Simulation summary

Q: What does DFT-r2SCAN give for AgCa6Si2 (space group Immm)?
A: The energy above hull is 91 meV/atom, the cohesive energy is 3.09 eV/atom, the states at Fermi level is 0.39 per eV per atom, the unenhanced Sommerfeld coefficient is 8.28 mJ/(mol K²) and the density is 2.54 g/cm³.

Q: What does PBEsol+DMFT give for AlNb (space group P4/nmm)?
A: The electronic heat capacity coefficient γ is 4.522 mJ/(mol K²).

Q: What does DFT-r2SCAN give for Ir2ZrSc2 (space group P-3m1)?
A: The energy above hull is 37 meV/atom, the cohesive energy is 6.51 eV/atom, the states at Fermi level is 0.53 per eV per atom, the unenhanced Sommerfeld coefficient is 6.20 mJ/(mol K²), the density is 9.44 g/cm³ and the formation energy with spin-orbit coupling is -0.907 eV/atom.

Task: estimate the r2SCAN+rVV10 result for a-In27.7Mg12.2Ge2.1O58 (remark: a learned potential made the glass).
Answer: vibrational entropy at 300 K 2.50 k_B per atom and zero-point energy 63.6 meV/atom

Q: What does DFT-r2SCAN give for MgSc3O (space group Cm)?
A: The energy above hull is 98 meV/atom, the cohesive energy is 4.55 eV/atom, the states at Fermi level is 0.63 per eV per atom, the unenhanced Sommerfeld coefficient is 7.40 mJ/(mol K²) and the density is 2.91 g/cm³.

Task: estimate the DFT-r2SCAN result for In2Au2Rb (space group C2/m).
Answer: energy above hull 9 meV/atom, cohesive energy 2.82 eV/atom, states at Fermi level 0.33 per eV per atom, unenhanced Sommerfeld coefficient 3.95 mJ/(mol K²), density 8.50 g/cm³ and formation energy with spin-orbit coupling -0.339 eV/atom

Task: estimate the PBEsol+DMFT result for NiHfGe (space group Pnma).
Answer: electronic heat capacity coefficient γ 1.221 mJ/(mol K²)

Task: estimate the r2SCAN+rVV10 result for Cs2ScSe3 (space group Cmcm).
Answer: energy above hull 58 meV/atom, cohesive energy 3.89 eV/atom, states at Fermi level 0.09 per eV per atom, unenhanced Sommerfeld coefficient 1.26 mJ/(mol K²) and density 4.29 g/cm³

Q: What does r2SCAN, harmonic give for Tc2PdPt8 (space group C2/m)?
A: The vibrational entropy at 298 K by r2SCAN is 407 J/(mol K), the highest phonon at Γ without the LO shift by r2SCAN is 222 cm⁻¹, the most imaginary phonon (negative, or 0 if there is none) by r2SCAN is 0 cm⁻¹, the lowest optical phonon at Γ (negative if imaginary) by r2SCAN is 85 cm⁻¹, the mean phonon frequency by r2SCAN is 138 cm⁻¹ and the zero-point energy by r2SCAN is 25.7 meV per atom.

Q: What does PBEsol+DMFT give for the (110) surface of Zn4VTi (space group P4/mmm) (3.8 Å thick)?
A: The electronic heat capacity coefficient γ is 57.552 mJ/(mol K²).

Q: What does PET-OMAD-S (machine-learned potential) give for GaAlSb2 (space group I-42d)?
A: The lowest optical phonon at the zone centre (negative if imaginary) is 59.51 cm⁻¹, the mean linear thermal expansion coefficient at 300 K is 5.554 10⁻⁶/K, the mean Grüneisen parameter at 300 K is 0.600, the heat capacity at constant pressure at 300 K is 93.48 J/(mol K) and the entropy at 298.15 K is 144.64 J/(mol K).

Q: What does PBEsol+DMFT give for Mg2Zr2Mn (space group I4/mmm) (-3% uniaxial strain along [110], other dimensions held)?
A: The electronic heat capacity coefficient γ is 10.095 mJ/(mol K²).